Fe8Ta3Mg in P3m1 | r²SCAN | cell volume V (12 atoms): 161.2 Å³ | volume per atom: 13.43 Å³